* Cl1 I2 Rb3 (space group #164): DFT-PBEsol volume of the conventional unit cell (Z = 1) 261.0 Å³
* BaMgPd2 (space group R-3m): DFT-HSE06 cell volume (hexagonal axes) 304.0 Å³, number of formula units Z 3
* Cu6 Pt1 (space group #139): DFT-PBEsol volume of the unit cell 166.9 Å³, number of formula units Z 2, volume per atom 11.92 Å³
* B5 N6 Sc1 (space group #156): GFN1-xTB (tight binding) unit-cell volume 119.9 Å³, number of atoms in the cell 12
* Sn1 Te2 Zn1 (space group #59): rev-vdW-DF2 unit cell volume (Z = 2) 251.4 Å³
* Fe1 Ni2 O6 Te1 (space group #146): DFT-PBE volume of the unit cell (hexagonal axes, Z = 3) 326.9 Å³, volume per atom 10.90 Å³
* Ga1 Hg2 Na1 Te4 (space group #121): DFT-r2SCAN cell volume V (Z = 2) 558.0 Å³
* Tl2SnCl4F2 (space group C2/m): r2SCAN+rVV10 unit-cell volume 434.5 Å³, number of formula units Z 2, volume per atom 24.14 Å³
* Ge2 Hf1 O6 Zr1 (space group #160): DFT-PBEsol volume of the conventional unit cell (hexagonal axes, 30 atoms) 419.0 Å³
* potassium metaniobate (KNbO₃) (space group #221): DFT-PBE unit-cell volume 65.24 Å³, number of atoms in the cell 5
* La1 S2 Y1 (space group #123): MACE-MPA-0 (machine-learned potential) unit cell volume (4 atoms) 93.91 Å³
* In1 Mg1 Sm1 (space group #189): DFT-r2SCAN unit cell volume 237.3 Å³, number of atoms in the cell 9, volume per atom 26.37 Å³
* Ir3 Ru1 (space group #221): DFT-HSE06 unit-cell volume (Z = 1) 55.12 Å³, volume per atom 13.78 Å³
* O2 Pt1 Zn1 (space group #12): DFT-HSE06 conventional cell volume 90.48 Å³, number of formula units Z 2
* La3Si2 (space group P4/mbm): DFT-PBE cell volume V (Z = 2) 279.2 Å³
* Ba3 In2 O6 (space group #139): SevenNet-0+D3(BJ) (machine-learned potential) unit cell volume (22 atoms) 389.5 Å³